When TiTaMn$_2$Ir$_2$Al$_2$ (space group P-4m2) is calculated with DFT (r2SCAN), the main component V$_{zz}$ of the EFG tensor at Ti is -1.28 ×10²¹ V/m², the Ti-site field-gradient asymmetry parameter is 0.60, the abs(C$_Q$) for Ti is 7.64 MHz, the highest zero-field quadrupole resonance frequency of the Ti nuclei is 1.58 MHz and the main component V$_{zz}$ of the EFG tensor at Ta is 1.40 ×10²¹ V/m².

We ran r2SCAN+rVV10 on Tl2CdInCl5 (space group Immm) and found that its heat of formation is -1.18 eV per atom.